First-principles data

Ir3Pt3TlNa2B7N7Te12 (space group P3, trigonal)
functional: r2SCAN+rVV10
net moment per formula unit: 0.00 μB

GdIr2 (space group Fd-3m)
functional: BLYP
net moment per formula unit: 7.00 μB

SrLi2Sb2 (space group I4/mmm, tetragonal)
functional: DFT (PBE)
net moment per formula unit: 0.00 μB

TaWO5 (space group C2/c)
functional: r2SCAN+U
net moment per formula unit: 0.00 μB

MgCu2SiTe4 (space group I-4, tetragonal)
functional: r2SCAN+rVV10
net moment per formula unit: 0.00 μB

Ni4Ir (space group I4/m, tetragonal)
functional: MS-B86bl
net moment per formula unit: 2.70 μB

Ag2PtIr (space group Pmm2, orthorhombic)
functional: revPBE
net moment per formula unit: 0.21 μB

CrNa2RbO3 (space group Pnma, orthorhombic)
functional: PBE+U
remark: another spin order may be lower
net moment per formula unit: 3.00 μB

YBaKS3 (space group C2/m, monoclinic)
functional: DFT (r2SCAN)
net moment per formula unit: 0.00 μB

Hg2Ag5CuPd8 (space group I4/mmm, tetragonal)
functional: DFT (r2SCAN)
net moment per formula unit: 0.00 μB

RhO2H (space group P213)
functional: r2SCAN+rVV10
net moment per formula unit: 0.00 μB

Li2OsTaO6 (space group R3)
functional: DFT (r2SCAN)
net moment per formula unit: 0.00 μB

Ru2NaCsO8 (space group C2/m, monoclinic)
functional: DFT (r2SCAN)
net moment per formula unit: 0.00 μB

Sn2InGeTe (space group P-3m1, trigonal)
functional: r2SCAN+rVV10
net moment per formula unit: 0.00 μB

AuCoFe3Ti (space group R3m, rhombohedral)
functional: DFT (PBEsol)
remark: doubtful; another spin order may be lower
net moment per formula unit: 6.32 μB

Rb6Ni2O5 (space group P42/mnm)
functional: PBE+U
net moment per formula unit: 0.00 μB

Mn2Ni2AsP (space group P-4m2)
functional: DFT (r2SCAN)
net moment per formula unit: 8.00 μB

CoBaP2O7 (space group P-1, triclinic)
functional: r2SCAN+U
net moment per formula unit: 0.00 μB

Hf2GaBiO8 (space group P2, monoclinic)
functional: DFT (r2SCAN)
net moment per formula unit: 0.00 μB

MnNbTa (space group Imma, orthorhombic)
functional: DFT (r2SCAN)
remark: another spin order may be lower
net moment per formula unit: 1.42 μB

SrYPt2 (space group Cmcm)
functional: DFT (PBE)
net moment per formula unit: 0.00 μB

WZrO4 (space group P2/c, monoclinic)
functional: r2SCAN+U
net moment per formula unit: 0.00 μB

Sn4Pt3PdS4 (space group P-1, triclinic)
functional: r2SCAN+rVV10
net moment per formula unit: 0.00 μB

IrWO4 (space group I41md)
functional: HSE12s
remark: another spin order may be lower
net moment per formula unit: 1.00 μB